Computed values

Crystal, Space group, System, lab value, Theory, Remark, Result
YSc₂Al, "P4/mmm, No. 123", "hafnium-on-yttrium substitution, 1 in 8", -, r2SCAN+SOC, -, electronic density of states near the Fermi level (within about 0.4 eV) 1.173 states/eV per atom
LaYP₂, "P4/mmm, No. 123", -, -, N12, -, electronic density of states near the Fermi level (within about 0.4 eV) 0.135 states/eV per atom
CoNi2Ga6, P-3m1, "neutral Ni vacancy, 36-atom cell", -, r2SCAN+rVV10, -, electronic density of states near the Fermi level (within about 0.4 eV) 0.481 states/eV per atom
Y₂Ni₄Ga₃Si, "P4̄m2, No. 115", "neutral nickel antisite on the gallium site (4-fold site), 30-atom cell", -, HSE06, -, electronic density of states near the Fermi level (within about 0.4 eV) 0.491 states/eV per atom
MnRh₂TeO₈, "P2/m, No. 10", "neutral oxygen vacancy (next to 1 Mn, 1 Rh and 1 Te), 24-atom cell", -, HSE06, -, electronic density of states near the Fermi level (within about 0.4 eV) 0.095 states/eV per atom; spin polarisation of the electronic states near the Fermi level 65.73 %; M_tot per cell 6 μ_B; largest local spin magnetic moment μ_spin 3.412 μ_B
Sn3Nb2SSe9, P3m1, -, -, LDA, -, electronic density of states near the Fermi level (within about 0.4 eV) 0.315 states/eV per atom
PdCd, Pmma, on the lattice of PdAg, -, LDA, -, electronic density of states near the Fermi level (within about 0.4 eV) 0.284 states/eV per atom
Li₂Au₂Ni, "Pmmn, No. 59", 2 + 2 superlattice, -, r2SCAN, "doubtful: the average over energy may be far from the value at the Fermi level itself, and can even change the other way", electronic density of states near the Fermi level (within about 0.4 eV) 0.449 states/eV per atom
CoPdMn2, R-3m, -, -, r2SCAN, -, electronic density of states near the Fermi level (within about 0.4 eV) 0.523 states/eV per atom; spin polarisation of the electronic states near the Fermi level -40.81 %; largest local spin magnetic moment μ_spin 3.837 μ_B
LiO2, Pa-3, -, -, PBEsol, -, electronic density of states near the Fermi level (within about 0.4 eV) 1.200 states/eV per atom
La₂Ni₄RhB₄, "Fmmm, No. 69", -, -, AM05, -, electronic density of states near the Fermi level (within about 0.4 eV) 0.574 states/eV per atom
LaNi2Si2, P4/nmm, -, -, LDA, -, electronic density of states near the Fermi level (within about 0.4 eV) 0.639 states/eV per atom
bcc vanadium metal, -, -, "plasma energy 5.29 eV (from infrared Drude fit, optical)", PBEsol, -, "electronic density of states near the Fermi level (within about 0.4 eV) 1.634 states/eV per atom; Drude ħω_p (rms average over x, y and z) 8.431 eV; mean ρ0 × λ over crystal directions 3.372 10⁻¹⁶ Ω m²"
Sc2Pt2Ge3, Cmcm, -, -, BLYP, -, electronic density of states near the Fermi level (within about 0.4 eV) 0.420 states/eV per atom
Sc6SnGeO4, C2/m, -, -, r2SCAN, -, electronic density of states near the Fermi level (within about 0.4 eV) 0.443 states/eV per atom
anticotunnite dimagnesium germanide, -, +0.8% biaxial strain in the (001) plane, -, TASK, -, electronic density of states near the Fermi level (within about 0.4 eV) 0.065 states/eV per atom